Calculated properties

Crystal & Symmetry & Theory & Result \\
\hline
monoclinic Pt2Pd2GeSi3 & Pm & DFT (LDA) & unit cell volume (8 atoms) 118.2 Å³; volume per atom 14.78 Å³ \\
tetragonal Ta3Cu2 & I4/mmm & EAM (force field) & unit cell volume 157.8 Å³; number of atoms in the cell 10 \\
Sc6TeO12 & R-3 & DFT-PBEsol & unit cell volume (hexagonal axes, Z = 3) 640.9 Å³ \\
orthorhombic Zn2SeS & Pmn2_1 & DFT-PBEsol & unit cell volume 165.7 Å³; number of formula units Z 2 \\
rhombohedral NaAcTe2 & R-3m & DFT-PBEsol & unit cell volume (hexagonal axes) 427.3 Å³; number of atoms in the cell 12 \\
tetragonal Sr2ZrSnO6 & P4/mmm & DFT-PBEsol & unit cell volume (Z = 1) 136.9 Å³ \\
Ta2AuAl & P4/mmm & BEEF-vdW & unit cell volume 68.82 Å³; number of formula units Z 1 \\
cubic Ba2NiSbO6 & Fm-3m & DFT-PBEsol & unit cell volume 509.4 Å³; number of atoms in the cell 40 \\